compound & symmetry & theory & result \\
\hline
PdY6Te2 & Pnma & r2SCAN+rVV10 & EFG V_zz (Pd) 10.4 ×10²¹ V/m²; EFG asymmetry (Pd) 0.85; Pd quadrupolar coupling constant C_Q (absolute value) 166 MHz; maximum palladium nuclear quadrupole resonance (NQR) frequency 44.9 MHz \\
AlZn4 & I4/m & DFT-r2SCAN & EFG V_zz (Zn) -0.48 ×10²¹ V/m²; EFG asymmetry (Zn) 0.99; Zn quadrupolar coupling constant C_Q (absolute value) 1.42 MHz; maximum zinc nuclear quadrupole resonance (NQR) frequency 0.376 MHz; EFG V_zz (Al) 0.05 ×10²¹ V/m²; EFG asymmetry (Al) 0.01 \\
AuCs3IBr & P21/m & r2SCAN+rVV10 & EFG V_zz (I) 3.40 ×10²¹ V/m²; EFG asymmetry (I) 0.69; I quadrupolar coupling constant C_Q (absolute value) 56.6 MHz; maximum iodine nuclear quadrupole resonance (NQR) frequency 15.8 MHz; EFG V_zz (Br) -1.51 ×10²¹ V/m²; EFG asymmetry (Br) 0.72 \\
MnN2F2 & C2/m & r2SCAN+rVV10 & EFG V_zz (Mn) 5.39 ×10²¹ V/m²; EFG asymmetry (Mn) 0.01; Mn quadrupolar coupling constant C_Q (absolute value) 43.0 MHz; maximum manganese nuclear quadrupole resonance (NQR) frequency 12.9 MHz; EFG V_zz (N) -11.4 ×10²¹ V/m²; EFG asymmetry (N) 0.01 \\
ZnV5 & Cmmm & DFT-r2SCAN & EFG V_zz (Zn) -5.34 ×10²¹ V/m²; EFG asymmetry (Zn) 0.70; Zn quadrupolar coupling constant C_Q (absolute value) 15.8 MHz; maximum zinc nuclear quadrupole resonance (NQR) frequency 4.38 MHz \\
IrMnYSi2 & I-4m2 & DFT-r2SCAN & EFG V_zz (Y) -2.56 ×10²¹ V/m²; EFG asymmetry (Y) 0.25; Mn quadrupolar coupling constant C_Q (absolute value) 4.49 MHz; maximum manganese nuclear quadrupole resonance (NQR) frequency 1.20 MHz \\
InSc2IO8 & Cmmm & DFT-r2SCAN & EFG V_zz (Sc) -2.74 ×10²¹ V/m²; EFG asymmetry (Sc) 0.85; Sc quadrupolar coupling constant C_Q (absolute value) 14.6 MHz; maximum scandium nuclear quadrupole resonance (NQR) frequency 2.88 MHz; EFG V_zz (In) -20.4 ×10²¹ V/m²; EFG asymmetry (In) 0.89 \\
Pt7Ca3Si2 & R-3m & DFT-r2SCAN & EFG V_zz (Si) -3.16 ×10²¹ V/m²; EFG asymmetry (Si) 0.00 \\
FrHF2 & I4/mcm & DFT-r2SCAN & EFG V_zz (Fr) -9.39 ×10²¹ V/m²; EFG asymmetry (Fr) 0.00; EFG V_zz (H) 0.77 ×10²¹ V/m²; EFG asymmetry (H) 0.03; H quadrupolar coupling constant C_Q (absolute value) 0.053 MHz; maximum hydrogen nuclear quadrupole resonance (NQR) frequency 0.040 MHz \\
Hf2MnZn & P4/mmm & DFT-r2SCAN & EFG V_zz (Hf) 10.8 ×10²¹ V/m²; EFG asymmetry (Hf) 0.54; Hf quadrupolar coupling constant C_Q (absolute value) 878 MHz; maximum hafnium nuclear quadrupole resonance (NQR) frequency 182 MHz; EFG V_zz (Mn) 2.57 ×10²¹ V/m²; EFG asymmetry (Mn) 0.00 \\
SnIn4Te3 & I4/mcm & r2SCAN+rVV10 & EFG V_zz (In) -6.60 ×10²¹ V/m²; In quadrupolar coupling constant C_Q (absolute value) 123 MHz; maximum indium nuclear quadrupole resonance (NQR) frequency 20.5 MHz; EFG asymmetry (Sn) 0.00 \\
ZnIrMg2 & Cmcm & DFT-r2SCAN & EFG V_zz (Mg) 2.08 ×10²¹ V/m²; EFG asymmetry (Mg) 0.70; Mg quadrupolar coupling constant C_Q (absolute value) 9.99 MHz; maximum magnesium nuclear quadrupole resonance (NQR) frequency 2.78 MHz; EFG V_zz (Zn) -15.8 ×10²¹ V/m²; EFG asymmetry (Zn) 0.08 \\